PET-MAD-S 1.6 (machine-learned potential) predicts that monoclinic Nb2Sr3S7 (C2/m) has a unit cell volume of 569.2 Å³ and a number of atoms in the cell of 24.

LDA predicts that CaCoMnGe2 (I-4m2) has a unit cell volume of 157.4 Å³ and a number of atoms in the cell of 10.

PBEsol gives trigonal Ni2IrV2Si4 (P3m1) a unit cell volume (9 atoms) of 126.7 Å³.

HSE03 predicts that cubic SnCuRuMg (F-43m) has a unit cell volume of 250.7 Å³, a number of atoms in the cell of 16 and a volume per atom of 15.67 Å³.

r²SCAN predicts that hexagonal BeRbP (P6_3/mmc) has a unit cell volume (Z = 2) of 134.7 Å³.

PBEsol gives cubic CuRu2W (Fm-3m) a unit cell volume of 217.2 Å³ and a number of formula units Z of 4.

LDA predicts that MoRuSi (F-43m) has a unit cell volume of 187.0 Å³, a number of atoms in the cell of 12 and a volume per atom of 15.58 Å³.

PBEsol predicts that monoclinic CoIrGe2 (P2_1) has a unit cell volume (8 atoms) of 107.3 Å³ and a volume per atom of 13.41 Å³.

r2SCAN+rVV10 predicts that tetragonal MoLi2Te4 (I-42m) has a unit cell volume of 455.8 Å³, a number of formula units Z of 2 and a volume per atom of 32.56 Å³.

HSE06 predicts that CsGaTe2 (Ama2) has a unit cell volume of 774.0 Å³, a number of atoms in the cell of 16 and a volume per atom of 48.37 Å³.

PBE predicts that BaSrTi2O6 (Fm-3m) has a unit cell volume of 506.2 Å³ and a number of atoms in the cell of 40.

PET-MAD-S 1.6 (machine-learned potential) predicts that orthorhombic AlRu3Sc2 (Cmmm) has a unit cell volume (12 atoms) of 184.3 Å³ and a volume per atom of 15.36 Å³.